Formula; Space group; Case; Method; Result
wurtz-stannite Ag2CdSiS4; -; Ag vacancy migration, ion charge: 1, path: the easiest that leads in all three directions; r2SCAN on a learned potential's paths; migration energy for three-dimensional diffusion 1.21 eV
SrMg4Ge3 (strontium magnesium germanide); P4/mmm; -; r2SCAN meta-GGA; "NN Ge–Ge separation 2.55 Å; shortest Mg–Ge bond length 2.73 Å; shortest Sr–Ge bond length 3.45 Å"
ZrTi3In2N2 (zirconium titanium indium nitride); P3m1; -; r2SCAN meta-GGA; "zirconium electric field gradient (V_zz) 3.27 ×10²¹ V/m²; quadrupole asymmetry parameter for zirconium 0.00; magnitude of the Zr quadrupole coupling constant 13.9 MHz; maximum zirconium nuclear quadrupole resonance (NQR) frequency 4.18 MHz"
BaY2ZnO5 (barium yttrium zinc oxide); I4/mcm; -; r2SCAN meta-GGA; compression modulus 139 GPa
MgCdTe2 (magnesium cadmium telluride); R3m; -; r2SCAN+rVV10; "energy above the convex hull 2 meV per atom; cohesive energy (E_coh) 2.81 eV atom⁻¹; ρ_calc 4.79 g/cc; formation energy E_f calculated with spin–orbit coupling (SOC) -0.762 eV atom⁻¹"
intermetallic Cu12Au3Zn; P4/mmm; -; r2SCAN meta-GGA; "Im ε_inter at ħω = 0.5 eV 74; Im ε_inter at ħω = 0.75 eV 21; Im ε_inter at ħω = 1 eV 8.9; Im ε_inter at ħω = 1.25 eV 4.3; Im ε_inter at ħω = 1.5 eV 2.5; Im ε_inter at ħω = 2 eV 6.7"
Cu4HfO4 (copper hafnium oxide); Immm; -; r2SCAN meta-GGA; volume per atom 13.3 Å^3/atom
Fe2Co5Ge (iron cobalt germanide); Pbam; (001)-oriented surface; r2SCAN meta-GGA; surface energy 2.24 J/m2